Nb-Zn compound Nb$_{5}$Zn [P4/mmm, No. 123]
functional: r²SCAN
ρλ product along the least favorable axis: 13.6 ×10⁻¹⁶ Ω m²

barium gold sulfide Ba$_{2}$AuS$_{3}$ [Immm, No. 71]
functional: r2SCAN+rVV10
atomic volume: 27.7 Å³/atom

PbS [Cmcm], interstitial N
functional: the study of a defect (r2SCAN+rVV10, against HSE06's band edges)
ΔH$_{f}$ of the defect at E$_{F}$ = E$_{VBM}$ + E$_{g}$/2 in its most favorable growth limit: 3.11 eV
midgap interstitial formation energy E$_{form}$ relative to the elemental phase: 2.08 eV

Sc-Fe-Rh-Ga compound Sc$_{2}$FeRhGa$_{4}$ [Amm2, No. 38]
functional: r²SCAN
magnetic moment: 0.00 μ_B/atom

RaSr3Cl8 [I4/mmm]
functional: r2SCAN+rVV10
atomic volume: 29.7 Å³/atom

thallium samarium selenide TlSmSe$_{2}$ [R$\bar{3}$m, No. 166], electrons
functional: r2SCAN + spin-orbit coupling
(S²σ/τ)_max at T = 300 K: 26 ×10¹⁰ W/(m K² s)
(S²σ/τ)_max at T = 600 K: 53 ×10¹⁰ W/(m K² s)
(S²σ/τ)_max at T = 900 K: 79 ×10¹⁰ W/(m K² s)

FeGa3 [P42/mnm], (111) surface, ending in half a plane of Ga over Ga, from the bulk band edges
functional: r²SCAN
surface electron affinity χ: 4.07 eV

S$_{6}$Sc$_{3}$U [P2$_{1}$/m]
functional: r²SCAN
abs(m$_{spin}$) on U (SOC): 2.31 Bohr magnetons

platinum nickel silicide PtNiSi [P3m1, No. 156], ε_[1$\bar{1}$00] = +2.4%, uniaxial
functional: r2SCAN+SOC
density of states within about 0.2 eV of the Fermi energy: 0.385 states/eV per atom
strain energy: 4.436 meV/atom
uniaxial normal stress (compression negative): 4.384 GPa

Ca-Mg-Ni compound CaMg$_{8}$Ni$_{4}$ [I4/mmm, No. 139]
functional: r²SCAN
ε$_{2}$ at 3 eV excluding the intraband (Drude) term: 8.4
ε$_{2}$ at 5 eV excluding the intraband (Drude) term: 3.5

Ba-Sr-Au compound Ba$_{2}$Sr$_{2}$Au$_{3}$ [I2$_{1}$3, No. 199]
functional: r²SCAN
magnetic moment: 0.00 μ_B/atom

Ac-Th-Ru compound AcTh$_{3}$Ru$_{4}$ [Pm, No. 6]
functional: r²SCAN
particle elongation (Gibbs–Wulff construction): 1.04
flatness of the Wulff polyhedron: 1.42
proportion of the equilibrium particle surface occupied by the dominant facet type: 37 %
Wulff-averaged surface energy: 1.04 J/m²
E$_{form}$ (5 nm NP): -0.188 eV/atom
sphericity Ψ of the equilibrium particle shape: 0.89

Na2LaBiS4 [P2/m]
functional: HSE06
calculated minimum direct band gap: 2.87 eV
calculated band gap in the presence of spin-orbit coupling: 2.09 eV
calculated spin-orbit-corrected direct band-gap energy: 2.39 eV

La-Ir-Au-Sn compound LaIrAuSn$_{2}$ [P2$_{1}$/m, No. 11]
functional: r²SCAN
L* (CIELAB colour): 74
color coordinate a*: 0.00
CIELAB b*: 5
C* value in CIELAB color space: 5

keutschite (Cu$_{2}$AgAsS$_{4}$)
functional: HSE06
atomic volume: 19.8 Å³/atom

tantalum zirconium carbide TaZr$_{2}$C$_{2}$ [P6$_{3}$/mmc, No. 194]
functional: LDA
remark: doubtful: it includes the strain energy of another functional's geometry
ΔH$_{f}$: -0.68 eV/atom